{"formula": "GaSc2In3N6", "sg": "P3m1", "xc": "PET-OMat-S (machine-learned potential)", "unit cell volume [Å³]": 143.9, "number of formula units Z": 1}